[r2SCAN] SbF3 (Ama2): unit cell volume = 262.6 Å³, number of formula units Z = 4
[PBEsol] MgPb7SeS7 (Cm, monoclinic): unit cell volume (Z = 2) = 802.0 Å³
[r2SCAN] ScIrRu2 (P4/mmm, tetragonal): unit cell volume = 59.61 Å³, number of formula units Z = 1
[r2SCAN] cubic zinc monosulfide: unit cell volume = 156.6 Å³, number of atoms in the cell = 8, volume per atom = 19.57 Å³
[r2SCAN] BaSrIrNiO6 (F-43m): unit cell volume (Z = 4) = 501.4 Å³, volume per atom = 12.53 Å³
[r2SCAN+U] CuPt2TiO7 (P-1, triclinic): unit cell volume = 237.2 Å³, number of atoms in the cell = 22
[PBE+D3(BJ)] InGa3Se2S2 (P3m1, trigonal): unit cell volume = 194.2 Å³, number of formula units Z = 1, volume per atom = 24.28 Å³
[r2SCAN+rVV10] C5H5CoN7O2 (P21/c, monoclinic): unit cell volume (Z = 4) = 805.6 Å³
[PET-OMat-S (machine-learned potential)] AlB6Sb7 (R3, rhombohedral): unit cell volume (hexagonal axes) = 834.1 Å³, number of atoms in the cell = 42
[r2SCANh] K12Ti12PoS29 (P1): unit cell volume (54 atoms) = 1331 Å³
[r2SCAN+D3(BJ)] PtS2 (R-3m): unit cell volume (hexagonal axes, Z = 6) = 344.0 Å³
[r2SCAN] Rb2NaLaAs2 (Ibam, orthorhombic): unit cell volume (Z = 4) = 874.6 Å³
[r2SCAN] Cd2ZnSi2O7 (P-421m): unit cell volume (24 atoms) = 296.9 Å³
[vdW-DF-C09] Ca4Zr3O10 (I4/mmm, tetragonal): unit cell volume = 473.5 Å³, number of formula units Z = 2, volume per atom = 13.93 Å³
[r2SCAN+rVV10] AgBiCr2O8 (I-4, tetragonal): unit cell volume (Z = 2) = 294.0 Å³
[r2SCAN+SOC] V3Mo2 (R-3m): unit cell volume (hexagonal axes, 15 atoms) = 211.8 Å³
[PBEsol] KLaBi (Imm2): unit cell volume (Z = 4) = 436.5 Å³
[r2SCAN] NiAg (R-3m, rhombohedral): unit cell volume (hexagonal axes) = 168.4 Å³, number of formula units Z = 6, volume per atom = 14.03 Å³
[SevenNet-l3i5 (machine-learned potential)] MnFe2PtB2 (Cmm2, orthorhombic): unit cell volume = 238.2 Å³, number of atoms in the cell = 24, volume per atom = 9.924 Å³
[MS2] NaInTe2 (I4/mcm, tetragonal): unit cell volume (Z = 4) = 486.7 Å³, volume per atom = 30.42 Å³
[PBEsol] Ti2AgAu5 (Cmmm): unit cell volume (16 atoms) = 264.7 Å³
[r2SCAN+rVV10] hafnium(IV) telluride (HfTe2) (P-3m1, trigonal): unit cell volume = 92.73 Å³, number of atoms in the cell = 3
[r2SCAN+rVV10] ordered In0.5Al0.5Br3 (R3, rhombohedral): unit cell volume (hexagonal axes, 24 atoms) = 692.9 Å³, volume per atom = 28.87 Å³
[PBEsol] Ti4Fe2Ir4Pd2Zn3Ga (Fmm2): unit cell volume = 867.0 Å³, number of formula units Z = 4
[MACE-MPA-0 (machine-learned potential)] chalcopyrite MgSiAs2 (I-42d): unit cell volume = 384.7 Å³, number of atoms in the cell = 16
[AM05] B2 CuY: unit cell volume (2 atoms) = 40.47 Å³
[r2SCAN+rVV10] Co3NiS8 (C2/m, monoclinic): unit cell volume (24 atoms) = 360.2 Å³
[r2SCAN] BiCuCl4 (I41/a, tetragonal): unit cell volume (Z = 4) = 558.5 Å³
[vdW-DF3-opt1] NbTa2Ge2Si4 (Fmm2): unit cell volume = 546.3 Å³, number of formula units Z = 4
[r2SCAN+D3(BJ)] Sc3In3AlGaN8 (P2/m): unit cell volume (16 atoms) = 178.1 Å³
[r2SCAN] Co3Pt4Cu5 (P3m1, trigonal): unit cell volume = 155.3 Å³, number of atoms in the cell = 12, volume per atom = 12.94 Å³
[r2SCAN] antiperovskite Y3TlC: unit cell volume = 118.3 Å³, number of atoms in the cell = 5